* Ag$_2$InSnTe$_4$ (I$\bar{4}$2m): r2SCAN+rVV10 density of states at the Fermi energy 0.36 per eV per atom
* La$_4$Sb$_2$AsS (P2/m): r2SCAN+rVV10 formation energy per atom -1.82 eV/atom
* Co2UN2 (Cmcm): DFT (r2SCAN) average volume per atom 12.5 Å³/atom
* non-crystalline Zn$_{0.57}$Ga$_{0.25}$Sn$_{0.18}$O$_{1.3}$: r2SCAN with HSE06's shift (remark: a learned potential made the glass) refractive index n at λ = 633 nm 2.009
* ZrMn$_{0.5}$V$_{0.5}$P (Pnma), random alloy: DFT (r2SCAN) average volume per atom 15.2 Å³/atom
* Hf$_2$S$_5$ (P2$_1$/m): r2SCAN+rVV10 average volume per atom 21.3 Å³/atom
* Hf$_2$Nb$_2$Zn (I4/mmm): DFT (r2SCAN) (remark: metallic, and in good metals electrons carry most of the heat) κ$_e$ (Wiedemann–Franz, 300 K) 20 W m⁻¹ K⁻¹, Pugh's ratio B/G 2.65, longitudinal speed of sound 4.28 km s⁻¹, shear wave velocity 2.14 km s⁻¹, average speed of sound 2.41 km s⁻¹, characteristic Debye temperature Θ 269 K, κ$_{min}$ 0.67 W m⁻¹ K⁻¹
* InAsS$_3$ (Cmc2$_1$), electrons: r2SCAN+SOC (remark: The undoped crystal's own electrons and holes change the coefficient by 10 μV/K or more up to 10¹⁸ per cm³ at 900 K, and the second set's often at heavier doping and lower temperature too. Those values hang on the gap, and on giving electrons and holes the same relaxation time. r2SCAN usually makes a gap too narrow. HSE06 gives these bands a gap of 1.48 eV) (S²σ/τ)_max at T = 300 K 6.6 ×10¹⁰ W/(m K² s), (S²σ/τ)_max at T = 600 K 21 ×10¹⁰ W/(m K² s), (S²σ/τ)_max at T = 900 K 43 ×10¹⁰ W/(m K² s)
* C$_8$H$_{30}$N$_4$O$_{24}$Sc$_2$ (P$\bar{1}$): r2SCAN+rVV10 V$_{zz}$ at the Sc nucleus 0.62 ×10²¹ V/m², electric field gradient asymmetry η at the scandium nucleus 0.79, magnitude of the Sc quadrupole coupling constant 3.31 MHz, maximum scandium nuclear quadrupole resonance (NQR) frequency 0.663 MHz
* Ca$_2$SCl$_2$ (R$\bar{3}$m): DFT (LDA) m$_e$* 0.82 m₀
* Li$_8$TaNb$_7$O$_{24}$ (R3), $\mathrm{V_{O}}$ defect, crystallographic site 9b, atomic coordinates (0.02, 0.67, 0.22): DD-RSH-CAM (remark: further charges may be stable) (+/2+) charge transition level above the VBM 4.63 eV, (+/2+) charge transition level below the CBM 1.57 eV, (0/+) charge transition level above the VBM 5.37 eV, (0/+) charge transition level below the CBM 0.84 eV
* AgBiMo2O8 (I-4m2): DFT (r2SCAN) calculated density 5.74 g/cm3
* BaAl$_2$Si$_2$ (I4/mmm): DFT (r2SCAN) formation energy per atom -0.36 eV/atom
* apatite-type strontium fluorovanadate: DFT (r2SCAN) frequency of the strongest IR mode 804 cm-1, highest infrared intensity among the vibrational modes 5530 km/mol, ΣI_IR 12390 km/mol, largest ω$_{LO}$ among the polar modes 916 cm-1
* ScTiZn$_2$ (P4/mmm): DFT (r2SCAN) ω$_p$ 3.34 eV, root-mean-square Fermi velocity 4.34 ×10⁵ m/s, λ × ρ$_0$ 20.0 ×10⁻¹⁶ Ω m², plasma frequency along the direction where it is lowest 2.76 eV, highest plasma frequency ω$_p$ in any direction 4.28 eV, ρ × λ (best axis) 12.9 ×10⁻¹⁶ Ω m²
* NbPdSi (Pnma): DFT (r2SCAN) (remark: metallic, and in good metals electrons carry most of the heat) κ$_e$ (Wiedemann–Franz, 300 K) 9.5 W m⁻¹ K⁻¹, Pugh's ratio B/G 2.34, longitudinal speed of sound 6.26 km s⁻¹, shear wave velocity 3.27 km s⁻¹, average speed of sound 3.66 km s⁻¹, characteristic Debye temperature Θ 441 K, κ$_{min}$ 1.2 W m⁻¹ K⁻¹
* Ca$_8$AsP$_5$ (I$\bar{4}$): DFT (r2SCAN) average volume per atom 23.9 Å³/atom
* Mn$_3$O$_5$ (P$\bar{1}$): DFT (r2SCAN) distance between the nearest manganese and oxygen atoms 1.86 Å
* NaCd$_4$P$_3$ (R$\bar{3}$m): DFT (r2SCAN) energy separation ΔE to the next valence band 0.00 eV
* KSbCl$_6$ (C2/c): r2SCAN+rVV10 mean atoms-in-molecules (AIM) basin volume for K 20.4 Å^3, mean atoms-in-molecules (AIM) basin volume for Sb 12.2 Å^3, mean atoms-in-molecules (AIM) basin volume for Cl 31.7 Å^3
* Y$_2$Ti$_3$O$_9$ (Pnma): DFT (r2SCAN) energy separation ΔE to the next valence band 0.00 eV
* Ba$_3$Lu$_4$O$_9$ (R3), $\mathrm{F_{O}}$ defect, crystallographic site 9b, atomic coordinates (0.0, 0.54, 0.58): hybrid DFT (HSE06) (0/+) charge transition level above the VBM 4.63 eV, (0/+) charge transition level below the CBM 0.46 eV
* Cs2InSn2Br7 (I4/mmm): r2SCAN+rVV10 energy above the convex hull 108 meV atom⁻¹, E$_{coh}$ 2.97 eV/atom, calculated density 4.11 g/cm3, energy of formation including the spin-orbit interaction -1.174 eV/atom
* Cs$_2$YbP$_2$O$_7$ (Cm): DFT (r2SCAN) m$_e$* (⊥ ab) 0.43 m₀, effective electron mass in the b direction 0.50 m₀, m$_e$* along a 0.52 m₀